Within r2SCAN+U, the (001) surface of Cu2NiTcO4 in P-1 (on: cation) is found to have an energy of adsorption of CO at a metal or metalloid ion site of -0.87 eV. Within r2SCAN+U, the (0001) surface plane of uranium sesquioxide (U2O3) in P-3m1 (on: cation) is found to have an energy of adsorption of CO at a metal or metalloid ion site of -0.59 eV.